{"compound": "MnFe6Si", "space_group": "Cmmm", "method": "r2SCAN meta-GGA", "ΔE_hull [meV/atom]": 84, "cohesive energy of the solid [eV per atom]": 4.54, "total density of states (TDOS) at EF [per eV per atom]": 0.53, "Sommerfeld constant without mass enhancement [mJ/(mol K²)]": 9.92, "mass density [g/cm3]": 7.47}
{"compound": "cubic YHfAl4", "space_group": "F-43m", "method": "r2SCAN meta-GGA", "ΔE_hull [meV/atom]": 43, "cohesive energy of the solid [eV per atom]": 4.64, "total density of states (TDOS) at EF [per eV per atom]": 0.27, "Sommerfeld constant without mass enhancement [mJ/(mol K²)]": 3.78, "mass density [g/cm3]": 5.59, "formation energy with SOC [eV per atom]": -0.503}
{"compound": "orthorhombic Sc3CuSi2", "space_group": "Pnma", "method": "r2SCAN meta-GGA", "ΔE_hull [meV/atom]": 30, "cohesive energy of the solid [eV per atom]": 4.92, "total density of states (TDOS) at EF [per eV per atom]": 0.58, "Sommerfeld constant without mass enhancement [mJ/(mol K²)]": 8.16, "mass density [g/cm3]": 3.83}
{"compound": "tetragonal LaPd3B", "space_group": "P4mm", "method": "r2SCAN meta-GGA", "ΔE_hull [meV/atom]": 48, "cohesive energy of the solid [eV per atom]": 5.17, "total density of states (TDOS) at EF [per eV per atom]": 0.19, "Sommerfeld constant without mass enhancement [mJ/(mol K²)]": 2.30, "mass density [g/cm3]": 9.37}
{"compound": "SrMn2O6", "space_group": "P-31m", "method": "r2SCAN+U", "ΔE_hull [meV/atom]": 164, "total density of states (TDOS) at EF [per eV per atom]": 0.43, "Sommerfeld constant without mass enhancement [mJ/(mol K²)]": 9.18, "mass density [g/cm3]": 4.31}
{"compound": "tetragonal TaRh4Al5", "space_group": "P4/mmm", "method": "r2SCAN meta-GGA", "ΔE_hull [meV/atom]": 20, "cohesive energy of the solid [eV per atom]": 5.75, "total density of states (TDOS) at EF [per eV per atom]": 0.27, "Sommerfeld constant without mass enhancement [mJ/(mol K²)]": 6.4, "mass density [g/cm3]": 8.71, "formation energy with SOC [eV per atom]": -0.982}
{"compound": "tetragonal SrScPt2Cu", "space_group": "I-4m2", "method": "r2SCAN meta-GGA", "ΔE_hull [meV/atom]": 63, "cohesive energy of the solid [eV per atom]": 5.04, "total density of states (TDOS) at EF [per eV per atom]": 0.51, "Sommerfeld constant without mass enhancement [mJ/(mol K²)]": 5.95, "mass density [g/cm3]": 9.46, "formation energy with SOC [eV per atom]": -0.793}
{"compound": "tetragonal SrFePdAs2", "space_group": "I-4m2", "method": "r2SCAN meta-GGA", "ΔE_hull [meV/atom]": 40, "cohesive energy of the solid [eV per atom]": 3.96, "total density of states (TDOS) at EF [per eV per atom]": 0.45, "Sommerfeld constant without mass enhancement [mJ/(mol K²)]": 5.35, "mass density [g/cm3]": 6.55}
{"compound": "tetragonal ZrNiIn5", "space_group": "P4/mmm", "method": "r2SCAN meta-GGA", "ΔE_hull [meV/atom]": 52, "cohesive energy of the solid [eV per atom]": 3.42, "total density of states (TDOS) at EF [per eV per atom]": 0.44, "Sommerfeld constant without mass enhancement [mJ/(mol K²)]": 7.28, "mass density [g/cm3]": 8.15}
{"compound": "orthorhombic La2In2Sn", "space_group": "Cmcm", "method": "r2SCAN meta-GGA", "ΔE_hull [meV/atom]": 26, "cohesive energy of the solid [eV per atom]": 3.93, "total density of states (TDOS) at EF [per eV per atom]": 0.50, "Sommerfeld constant without mass enhancement [mJ/(mol K²)]": 5.85, "mass density [g/cm3]": 6.72, "formation energy with SOC [eV per atom]": -0.757}
{"compound": "Mn4FeZnN2", "space_group": "P-6m2", "method": "r2SCAN meta-GGA", "ΔE_hull [meV/atom]": 118, "cohesive energy of the solid [eV per atom]": 3.86, "total density of states (TDOS) at EF [per eV per atom]": 0.42, "Sommerfeld constant without mass enhancement [mJ/(mol K²)]": 7.92, "mass density [g/cm3]": 6.74}
{"compound": "tetragonal PtInGe", "space_group": "P4/nmm", "method": "r2SCAN meta-GGA", "ΔE_hull [meV/atom]": 24, "cohesive energy of the solid [eV per atom]": 4.44, "total density of states (TDOS) at EF [per eV per atom]": 0.33, "Sommerfeld constant without mass enhancement [mJ/(mol K²)]": 2.31, "mass density [g/cm3]": 10.62, "formation energy with SOC [eV per atom]": -0.436}